Sc$_{4}$Sb$_{3}$Te (Cmmm), V$_{Te}^{0}$ center, Te-rich by r2SCAN+rVV10 => unrelaxed defect formation energy 4.14 eV, ΔM$_{net}$ 0.0 μ_B
Nb7Pt (I4/mmm) by MACE-MPA-0 (machine-learned potential) => wavenumber of the lowest-lying optical phonon at the Brillouin zone centre (negative if imaginary) 96.76 1/cm